PBEsol+DMFT run on CoNbTa2Zr2 in C2/m finished: electronic heat capacity coefficient γ = 9.912 mJ/(mol K²)
PBEsol+DMFT run on TiZnIn in P63/mmc finished: electronic heat capacity coefficient γ = 4.389 mJ/(mol K²)
PBEsol+DMFT run on AlCo2Si2 in P-3m1 finished: electronic heat capacity coefficient γ = 3.970 mJ/(mol K²)
PBEsol+DMFT run on Co5Cr in P-62m finished: electronic heat capacity coefficient γ = 40.932 mJ/(mol K²)